Computed values

Within MACE-MPA-0 (machine-learned potential), CaCNSb [No. 160] is found to have a volume of the conventional unit cell (hexagonal axes) of 262.9 Å³ and a number of atoms in the cell of 12.
Within GGA-PBEsol, Pb4Cd2Te3Se3 [No. 5] is found to have a volume of the conventional unit cell of 691.9 Å³ and a number of formula units Z of 2.
SrV3O8 [No. 11] was studied in SevenNet-0 (machine-learned potential), where its volume of the conventional unit cell equals 327.2 Å³ and its number of atoms in the cell equals 24.
In2TeS4 [No. 87] was studied in r2SCAN meta-GGA, where its volume of the conventional unit cell (14 atoms) equals 373.8 Å³ and its volume per atom equals 26.70 Å³.
potassium [No. 229] was studied in PET-MAD-S 1.6 (machine-learned potential), where its volume of the conventional unit cell equals 150.8 Å³ and its number of atoms in the cell equals 2.
Na5Cu3Ti4O12 [No. 12] was studied in r2SCAN+U, where its volume of the conventional unit cell (48 atoms) equals 548.2 Å³.
Within r2SCAN meta-GGA, SnWO4 [Pc] is found to have a volume of the conventional unit cell of 190.6 Å³ and a number of formula units Z of 2.
K4Br3Cl [Im-3m] was studied in GGA-PBEsol, where its volume of the conventional unit cell equals 470.8 Å³, its number of atoms in the cell equals 16 and its volume per atom equals 29.43 Å³.
NiCuIn2 [No. 187] was studied in r2SCAN meta-GGA, where its volume of the conventional unit cell (4 atoms) equals 67.29 Å³.
hexaindium heptasulfide [No. 11] was studied in rVV10, where its volume of the conventional unit cell (26 atoms) equals 628.4 Å³.
As2Te2S [No. 166] was studied in r2SCAN+rVV10, where its volume of the conventional unit cell (hexagonal axes) equals 384.4 Å³, its number of formula units Z equals 3 and its volume per atom equals 25.63 Å³.
Within GGA-PBE, luzonite-type InGa3P4 [P-43m] is found to have a volume of the conventional unit cell of 177.5 Å³, a number of formula units Z of 1 and a volume per atom of 22.19 Å³.
Within SevenNet-0 (machine-learned potential), CaHgF4 [No. 123] is found to have a volume of the conventional unit cell of 87.56 Å³ and a number of atoms in the cell of 6.
Within BEEF-vdW, Ru4SiGe [Pmc21] is found to have a volume of the conventional unit cell of 165.1 Å³ and a number of atoms in the cell of 12.
Pb2CGe [No. 160] was studied in PBE+D3, where its volume of the conventional unit cell (hexagonal axes) equals 263.5 Å³ and its number of formula units Z equals 3.
Mo2O2I7Br [No. 1] was studied in rVV10, where its volume of the conventional unit cell (12 atoms) equals 364.2 Å³.
Within r2SCAN meta-GGA, MnAu2 [No. 62] is found to have a volume of the conventional unit cell (Z = 4) of 201.8 Å³.
LuAgS2 [I41/amd] was studied in r2SCAN+rVV10, where its volume of the conventional unit cell (16 atoms) equals 329.8 Å³.
Th5C [R-3m] was studied in r2SCAN meta-GGA, where its volume of the conventional unit cell (hexagonal axes, 18 atoms) equals 506.0 Å³.
Within HSE06 hybrid DFT, IrAuS4 [No. 10] is found to have a volume of the conventional unit cell of 113.0 Å³ and a number of atoms in the cell of 6.
C14H22N8O12 [No. 2] was studied in r2SCAN+rVV10, where its volume of the conventional unit cell equals 476.0 Å³ and its number of formula units Z equals 1.
Within PET-OMat-S (machine-learned potential), CoNiSi2As2 [No. 160] (remark: doubtful: it relaxed to a cell whose proportions differ from the given one's by over 8%) is found to have a volume of the conventional unit cell (hexagonal axes) of 267.9 Å³ and a number of formula units Z of 3.
C15 LaNi2 [Fd-3m] was studied in r2SCAN meta-GGA, where its volume of the conventional unit cell equals 390.7 Å³ and its number of atoms in the cell equals 24.
Within DFT-LDA, Rb2CaCdCl6 [P4/mmm] is found to have a volume of the conventional unit cell (Z = 1) of 273.9 Å³.